First-principles data

## Ca6SSe3Te2 (C2/m)
PET-OMAD-S (machine-learned potential) results
unit-cell volume: 640.5 Å³
number of atoms in the cell: 24

## intermetallic MgNiAl2 (Cmcm)
N12 results
unit cell volume: 243.9 Å³
number of formula units Z: 4
volume per atom: 15.25 Å³